DFT results

Calculations on Ba3YNb2O9 (P-3m1) with r2SCAN yield a principal EFG component V_zz at the Y site of -2.08 ×10²¹ V/m², a quadrupole asymmetry parameter for yttrium of 0.00, a principal EFG component V_zz at the Nb site of 0.38 ×10²¹ V/m², a quadrupole asymmetry parameter for niobium of 0.00, a Nb NQCC (absolute value) of 2.96 MHz and a highest pure quadrupole resonance frequency of niobium of 0.493 MHz. With PBEsol+U, we obtain for LaTiBiO₆ (P312) a computed energy gap of 1.94 eV. With TM, we obtain for Zr₂Al (I4/mcm) an electronic density of states near the Fermi level (within about 0.2 eV) of 1.153 states/eV per atom. Calculations on NiAs-type TiAs (P6₃/mmc) with r2SCAN yield a phonon cutoff energy of 36 meV.